Task: estimate the DFT (PBEsol) result for Au2Ba2Zn (Immm).
Answer: cell volume V 282.8 Å³ and number of atoms in the cell 10

Task: estimate the MACE-MPA-0+D3(BJ) (machine-learned potential) result for HKO3S (P-1).
Answer: cell volume V 169.6 Å³, number of formula units Z 2 and volume per atom 14.13 Å³

Q: What does r²SCAN+rVV10 give for CuORb (I4/mmm)?
A: The cell volume V (24 atoms) is 509.5 Å³.

Q: What does GFN1-xTB (tight binding) give for rock-salt InN?
A: The cell volume V is 114.7 Å³ and the number of formula units Z is 4.